DFT results

BaLa₂CrO₅ (No. 71) by r2SCAN+U shifted to the HSE06 gap → refractive index for 589 nm light polarised parallel to the a-axis 2.14, refractive index along the b axis at 589 nm 2.07, nc(589 nm) 2.14
MoTeSe/WSe₂ heterobilayer by r2SCAN+rVV10 with HSE06 band edges (remark: this method failed a lab check: barrier for holes) → band offset VBM(WSe₂) − VBM(MoTeSe) 0.500 eV
La₂Pd₃AgSi₄ (No. 115) by DFT-r2SCAN → n(La 5d) per atom summed over filled states 2.3, mean energy of the filled lanthanum 5d states measured from the Fermi level -2.55 eV, n(La 4f) per atom summed over filled states 0.2, mean energy of the filled lanthanum 4f states measured from the Fermi level -1.98 eV, n(Pd 4d) per atom summed over filled states 9.2, mean energy of the filled palladium 4d states measured from the Fermi level -3.96 eV
Sr₂Ge₃O₈ (No. 12), arsenic at the germanium position (As_Ge), 2a position (0, 0, 0), optimal growth conditions for forming this defect by r2SCAN with HSE06 band edges → ΔEf(q = +1) with the Fermi energy at the VBM -2.21 eV, ΔEf(q = -1) with the Fermi energy at the VBM 6.45 eV
Mn₂Ga₂Si (No. 164), ε_biax = -3% in the (0001) plane by DFT-r2SCAN → density of states N(E) averaged over approximately EF ± 0.2 eV 0.416 states/eV per atom, electron spin polarization in an energy window around EF -27.95 %, maximum atom-resolved spin moment 2.408 Bohr magnetons
LiNdP₄N₈ (No. 62), at 600 kelvin by DFT-r2SCAN → force from third-order IFCs as % of that from second-order IFCs at classical thermal displacements 16, percentage contribution of four-phonon processes to the scattering of heat-carrying phonons 8, Wigner coherence term as a percentage of total κL 17
MgBeO₂ (No. 122), temperature: 300 by DFT-r2SCAN → largest eigenvalue of κ_lat (r2SCAN, phonon BTE, T = 300 K) 34.54 W/m·K, isotropic average of the lattice thermal conductivity tensor at room temperature without isotopic disorder (phonon Boltzmann equation, r2SCAN meta-GGA) 34.16 W/m·K, relative weight of four-phonon processes in the scattering of heat-conducting phonons at room temperature (r2SCAN Boltzmann transport) 3.0 %, phonon mean free path at 50% cumulative lattice thermal conductivity at room temperature (BTE, r2SCAN) 50.3 nm, κph,a (300 K, r2SCAN BTE) 34.54 W/m·K, κL along b at room temperature (r2SCAN, phonon BTE) 34.54 W/m·K
Ca4AuZn (P4/mmm), (101) surface, 10.5 Å film by rev-vdW-DF2 → density of states N(E) averaged over approximately EF ± 0.2 eV 1.022 states/eV per atom
Fe₂(SeO₃)₃(112̄2) (No. 176), O (out of SeO) termination above 2 O (out of 3 O), SeO, 2 Fe (out of Fe₂SeO), SeO (out of Fe₂SeO), O (out of 3 O), Se (out of SeO) and O, from the bulk band edges by r2SCAN+U → surface ionization energy 6.95 eV
TiNb₂CN₂ (No. 164) by DFT-r2SCAN → a-axis lattice constant 3.097 Å, cell parameter along the c axis 7.600 Å, ρ 7.199 g/cm³, mean distance to the closest neighbouring atom 2.164 Å
SrCa2Ga4O9 (R32) by MACE-MPA-0+D3(BJ) (machine-learned potential) → lowest Γ-point phonon frequency excluding acoustic modes (imaginary reported as negative) -67.37 cm^-1
LaFe₉Ge₄ (No. 140) by DFT-r2SCAN → saturation magnetic polarisation Js 1.37 T, spin polarization at the Fermi level -47 %
Mg₂NiWO₆ (No. 146), at 600 kelvin by r2SCAN+U → κ_lat (a axis) 3.5 W/m·K, κ_lat (b axis) 3.5 W/m·K, phonon thermal conductivity parallel to c 3.4 W/m·K
RbCd(CO₃)F (No. 187) by DFT-r2SCAN → elastic shear modulus 24.8 GPa, Young's modulus E 66.3 GPa, Poisson's coefficient ν 0.33, ρ 4.50 g/cm³, B 66.9 GPa, Ranganathan–Ostoja-Starzewski anisotropy index 0.32
Ca₃Hg (No. 62), Ca 2p core level, reference: calcium, in space group 225 by DFT-r2SCAN → binding energy with respect to EF 346.01 eV, core-level ΔEb -0.19 eV, initial-state BE shift -0.20 eV, screening contribution to the core-level shift 0.02 eV
AgPtInO₄ (No. 74) by DFT-r2SCAN → E_f -0.95 eV/atom
SrFePoO₆ (No. 5) by r2SCAN+U → zz component of the Sr electric-field-gradient tensor in its principal axis system -3.81 ×10²¹ V/m², EFG asymmetry (Sr) 0.46, absolute value of eQV_zz/h at the strontium nucleus 28.1 MHz, Sr NQR frequency ν_NQR (highest line) 4.60 MHz, zz component of the Fe electric-field-gradient tensor in its principal axis system 0.51 ×10²¹ V/m², EFG asymmetry (Fe) 0.20
Ti₃CN₂ (No. 71) by DFT-r2SCAN → CIELAB lightness 58, CIE a* 4, CIELAB b* (+ yellow, − blue) -5, chroma C* 6
Y₂PdTe (No. 166) by SevenNet-0 (machine-learned potential) (remark: without LO-TO splitting) → highest phonon wavenumber at q = 0 (without LO–TO splitting) 125 cm^-1
Al₃NP₂ (No. 115), +1.5% uniaxial strain parallel to [001] by DFT-r2SCAN → atomic volume 16.5 Å³/atom
amorphous 57HfO₂-43BaO (mol%) by DFT-r2SCAN (remark: a learned potential made the glass) → static relative permittivity εr 15.475
ZnSnAs₂(100) [I4̄2d] grown on CdSnAs₂(100) [I4̄2d], lattice match 2 by DFT-HSE06 (remark: not checked against measurements) → band offset CBM(ZnSnAs₂) − CBM(CdSnAs₂) 0.46 eV
Y₂WO₆ (No. 19), vacant oxygen site (Va_O), at (0.08, 0.84, 0.03), Wyckoff 4a by r2SCAN with HSE06 band edges (remark: further charges may be stable) → (2+/+) charge transition level above the VBM 3.96 eV, (2+/+) charge transition level below the CBM 1.02 eV, (+/0) charge transition level above the VBM 3.97 eV, (+/0) charge transition level below the CBM 1.02 eV
CaLa₂BiN (No. 123) by r2SCAN+rVV10 → CIELAB lightness 49, CIE a* 2, CIELAB b* (+ yellow, − blue) -22, chroma C* 22
Ti₂Fe₂CoPtAl₂ (No. 115) by DFT-r2SCAN → intraband plasma frequency 3.44 eV, r.m.s. Fermi speed 4.24 ×10⁵ m/s, ρ·λ 18.7 ×10⁻¹⁶ Ω m², ωp,min 3.11 eV, maximum plasma frequency 4.02 eV, ρ × λ (best axis) 14.5 ×10⁻¹⁶ Ω m²
TaV2Al (P4/mmm) by DFT-r2SCAN → imaginary part of the interband dielectric function at 0.5 eV 16, imaginary part of the interband dielectric function at 0.75 eV 26, imaginary part of the interband dielectric function at 1 eV 30, imaginary part of the interband dielectric function at 1.25 eV 29, imaginary part of the interband dielectric function at 1.5 eV 26, imaginary part of the interband dielectric function at 2 eV 26
AgZn₂AlS₄ (No. 121), temperature: 300, mass of: Ag, mass: 23.0 by Boltzmann equation in the hybrid HSE06, with Ag's mass set to 23 → direction-averaged lattice thermal conductivity κ_lat at room temperature from the HSE06 phonon BTE with one element's atomic mass altered 8.47 W/m·K, lattice thermal conductivity along the most conductive direction at room temperature from the Boltzmann transport equation (HSE06, atomic mass of one element changed) 8.80 W/m·K, lowest directional κL at room temperature from the HSE06 phonon Boltzmann transport equation with one element's mass modified 7.82 W/m·K, lattice thermal conductivity anisotropy ratio κ_max/κ_min at room temperature (BTE, HSE06, one element's mass changed) 1.12, HSE06-BTE mean phonon thermal conductivity κph at room temperature with no isotope disorder and the mass of one element substituted 8.60 W/m·K, mean frequency-normalised phonon broadening at room temperature from HSE06 Boltzmann transport with one element's atomic mass artificially changed 2.09 %
Cu(111) in contact with β-gallia-type Ga₂O₃(010) by r2SCAN+rVV10 with HSE06 band edges → φBn 1.36 eV; vs observed: Cu on Ga2O3 (β): Schottky barrier for electrons = 0.98 eV (6e+16 carriers per cm³, n-type, plain Schottky diode, ideality factor 1.05, I-V)
Mg19BeSe20 (P3m1) by r2SCAN+rVV10 → E_f -1.42 eV/atom
ordered Cd₀.₇₅Zn₀.₂₅Te (No. 121), vacant zinc site (Va_Zn) by DFT-HSE06 (remark: further charges may be stable) → (2+/0) charge transition level below the CBM 1.64 eV
calcio-olivine (Ca₂SiO₄), fluorine at the oxygen position (F_O), Wyckoff position 4c at (0.04, 0.25, 0.7), growth conditions giving the defect its lowest formation energy by r2SCAN with HSE06 band edges → ΔEf(q = +1) with the Fermi energy at the VBM -2.69 eV, ΔEf(q = 0) with the Fermi energy at the VBM 1.84 eV, ΔEf(q = -1) with the Fermi energy at the VBM 6.15 eV
TcBe₈Al₃ (No. 156) by DFT-r2SCAN → real part of the relative permittivity at 633 nm 8.2, dielectric loss factor ε″ at 633 nm wavelength 24